{"compound": "SnAgDy", "space_group": "P63mc, #186", "method": "ab initio molecular dynamics (r2SCAN, at a learned potential's melting point)", "heat of fusion by ab initio dynamics [kJ/mol]": 79.5, "change of volume on melting [%]": 5.9, "volume of the crystal at the calculated melting point, by ab initio dynamics [Å³ per atom]": 25.35, "density of the melt at the calculated melting point, by ab initio dynamics [g/cm³]": 8.02, "mean diffusion coefficient of the melt's atoms at the calculated melting point, by ab initio dynamics [10⁻⁵ cm²/s]": 1.4, "density of states at the Fermi level of the melt at the calculated melting point, by ab initio dynamics [per eV and atom]": 0.54}
{"compound": "Bi6Al2Ca5", "space_group": "Pbam, #55", "method": "ab initio molecular dynamics (r2SCAN+rVV10, at a learned potential's melting point)", "heat of fusion by ab initio dynamics [kJ/mol]": 237, "change of volume on melting [%]": 4.6, "volume of the crystal at the calculated melting point, by ab initio dynamics [Å³ per atom]": 32.60, "density of the melt at the calculated melting point, by ab initio dynamics [g/cm³]": 5.65, "density of states at the Fermi level of the melt at the calculated melting point, by ab initio dynamics [per eV and atom]": 0.32}
{"compound": "Rh7Tb4Sb6", "space_group": "Im-3m, #229", "method": "ab initio molecular dynamics (r2SCAN, at a learned potential's melting point)", "heat of fusion by ab initio dynamics [kJ/mol]": 503, "change of volume on melting [%]": 9.7, "volume of the crystal at the calculated melting point, by ab initio dynamics [Å³ per atom]": 21.02, "density of the melt at the calculated melting point, by ab initio dynamics [g/cm³]": 8.84, "mean diffusion coefficient of the melt's atoms at the calculated melting point, by ab initio dynamics [10⁻⁵ cm²/s]": 1.2, "density of states at the Fermi level of the melt at the calculated melting point, by ab initio dynamics [per eV and atom]": 0.60}
{"compound": "InPd2Ba", "space_group": "Pmmn, #59", "method": "ab initio molecular dynamics (r2SCAN, at a learned potential's melting point)", "heat of fusion by ab initio dynamics [kJ/mol]": 60.4, "change of volume on melting [%]": -2.2, "volume of the crystal at the calculated melting point, by ab initio dynamics [Å³ per atom]": 27.27, "density of the melt at the calculated melting point, by ab initio dynamics [g/cm³]": 7.24, "mean diffusion coefficient of the melt's atoms at the calculated melting point, by ab initio dynamics [10⁻⁵ cm²/s]": 0.7, "density of states at the Fermi level of the melt at the calculated melting point, by ab initio dynamics [per eV and atom]": 0.45}
{"compound": "RuLuGe", "space_group": "Pnma, #62", "method": "ab initio molecular dynamics (r2SCAN, at a learned potential's melting point)", "heat of fusion by ab initio dynamics [kJ/mol]": 107.7, "change of volume on melting [%]": 7.9, "volume of the crystal at the calculated melting point, by ab initio dynamics [Å³ per atom]": 19.13, "density of the melt at the calculated melting point, by ab initio dynamics [g/cm³]": 9.35, "mean diffusion coefficient of the melt's atoms at the calculated melting point, by ab initio dynamics [10⁻⁵ cm²/s]": 1.7, "density of states at the Fermi level of the melt at the calculated melting point, by ab initio dynamics [per eV and atom]": 0.69}
{"compound": "Rh3LaSi2", "space_group": "Imma, #74", "method": "ab initio molecular dynamics (r2SCAN, at a learned potential's melting point)", "heat of fusion by ab initio dynamics [kJ/mol]": 215.4, "change of volume on melting [%]": 8.8, "volume of the crystal at the calculated melting point, by ab initio dynamics [Å³ per atom]": 17.60, "density of the melt at the calculated melting point, by ab initio dynamics [g/cm³]": 7.28, "mean diffusion coefficient of the melt's atoms at the calculated melting point, by ab initio dynamics [10⁻⁵ cm²/s]": 2.5, "density of states at the Fermi level of the melt at the calculated melting point, by ab initio dynamics [per eV and atom]": 0.56}